formula, space group, case, functional, remark, result
SrZn4Sn, "F-43m, no. 216", -, PET-OMAD-S (machine-learned potential), -, formation energy per atom -0.10 eV/atom
MgRh3B2, "P6/mmm, no. 191", -, DFT (r2SCAN), -, density of states at the Fermi level 0.17 per eV per atom
Ni3Pt, "I4/mmm, no. 139", -, DFT (LDA), -, formation energy per atom -0.06 eV/atom
InBF4, "Pmn21, no. 31", p-type conduction, HSE06 with spin–orbit coupling, -, thermoelectric power (TEP) at 900 K with doping of 1e+18 per cubic centimetre 844 μV K⁻¹; thermoelectric power (TEP) at 900 K with doping of 1e+19 per cubic centimetre 646 μV K⁻¹; thermoelectric power (TEP) at 900 K with doping of 1e+20 per cubic centimetre 447 μV K⁻¹; thermoelectric power (TEP) at 900 K with doping of 1e+21 per cubic centimetre 248 μV K⁻¹
Cu2ZnGeTe3S, Cm, +2.4% uniaxial strain along [010], DFT (r2SCAN), -, strain-induced change in total energy 3.414 meV/atom; σ_uniaxial (tensile > 0) 1.816 GPa
LaPdPb, "P-62m, no. 189", -, DFT (r2SCAN), -, elastic tensor component C11 124 GPa; elastic tensor component C12 52.5 GPa; elastic tensor component C13 62.4 GPa; elastic tensor component C33 122 GPa; elastic tensor component C44 39.0 GPa
Zr2N, "P42/mnm, no. 136", -, DFT (r2SCAN), -, zz component of the Zr electric-field-gradient tensor in its principal axis system 8.76 ×10²¹ V/m²; EFG asymmetry parameter η at the Zr site 0.44; magnitude of CQ(Zr) 37.3 MHz; highest Zr NQR frequency 10.8 MHz; zz component of the N electric-field-gradient tensor in its principal axis system 0.18 ×10²¹ V/m²; EFG asymmetry parameter η at the N site 0.78
wurtzite GaN, -, beryllium–zinc defect pair (Be_Ga–Zn_Ga), hybrid DFT (HSE06), the host may rearrange around Be_Ga–Zn_Ga(+1), net magnetic moment of the defect with charge +1 1 Bohr magnetons
SrSnO3(001) on a Sc2Te3(001) substrate, -, -, r²SCAN+rVV10 with HSE06 band edges, -, barrier height for holes going from SrSnO3 to Sc2Te3 -3.62 eV; barrier height for electrons going from Sc2Te3 to SrSnO3 -0.37 eV
Li3Ta2NbO9, "Cmmm, no. 65", -, DFT-PBEsol, -, lowest optical phonon frequency at Γ (imaginary shown as negative) -215.5 cm⁻¹; average high-frequency dielectric constant 5.417; isotropically averaged refractive index n(λ → ∞) 2.327
Zn3Ni on amorphous Al2O3, -, -, r²SCAN with HSE06 band edges, a learned potential made the glass; doubtful, barrier height ΦBp 4.661 eV
CuRhF5, "C2/c, no. 15", -, r²SCAN+rVV10, -, compression modulus 36 GPa
ScAl2, P63/mmc, -, r²SCAN with the coupling to phonons, -, r2SCAN Sommerfeld coefficient 4.79 mJ/(mol K²)
Ga2Al4As3Sb3, "P3m1, no. 156", -, PBEsol+D3, doubtful: it includes the strain energy of another functional's geometry, formation energy per atom -0.20 eV/atom
Sc3RhO6, "R-3, no. 148", at T = 300 K, DFT (r2SCAN), -, phonon frequency at 50% of cumulative κ_lat (grain size 100 nm) 115 cm⁻¹; phonon frequency at 90% of cumulative κ_lat (grain size 100 nm) 260 cm⁻¹
Y2CoNiSi4, Amm2, -, DFT (r2SCAN), -, number of electrons in occupied 4d states per Y atom 2.3; occupied Y 4d band centre relative to EF -2.88 eV; number of electrons in occupied 3d states per Co atom 8.1; occupied Co 3d band centre relative to EF -1.84 eV; number of electrons in occupied 3d states per Ni atom 8.9; occupied Ni 3d band centre relative to EF -2.62 eV
LiTl2BSe4, "I-4, no. 82", -, r²SCAN+rVV10, -, calculated Eg (direct) 1.00 eV; calculated fundamental gap including spin–orbit effects 0.55 eV
Ba2Lu2O5, "Ima2, no. 46", -, DFT (r2SCAN), signs depend on the cell's orientation, r33^el -0.85 pm/V; r13^el 0.44 pm/V; r23^el 0.43 pm/V; r51^el 0.44 pm/V; r42^el 0.44 pm/V
NiS(10-11) on top of TaO2(100), -, -, r²SCAN+rVV10, -, shortest interatomic distance across the interface 1.96 Å
YZr2Te3, "Imm2, no. 44", -, r²SCAN+rVV10, -, mean atomic volume 25.6 Å³ per atom
Sn2PbSi, I-42d, "+2% uniaxial strain along [110], other dimensions held", hybrid DFT (HSE06), -, density of electronic states g(E) within roughly 0.2 eV on either side of the Fermi level 0.025 states/eV per atom; strain-induced change in total energy 3.497 meV/atom; σ_uniaxial (tensile > 0) 1.688 GPa
MnSb2S4, R-3m, -, r²SCAN+rVV10, -, maximum atomic magnetic moment μ_max 4.32 Bohr magnetons; magnetization 0.00 T; E(lowest non-FM order) − E(FM) -7 meV per magnetic atom
Gd3OsAl3Ge2, "P-62m, no. 189", -, DFT (r2SCAN), -, Gd-site μ_spin magnitude (incl. SOC) 7.04 Bohr magnetons; total spin moment (SOC included) 21.30 μB per formula unit
Mg2CdSe3, "Cc, no. 9", "Se(3d) photoemission peak, reference: 2H-NbSe2, in space group 194", DFT (r2SCAN), -, binding energy relative to the valence band maximum 52.73 eV; XPS binding energy shift -0.37 eV; initial-state component of the XPS chemical shift -1.44 eV; screening correction to the initial-state core-level shift 1.07 eV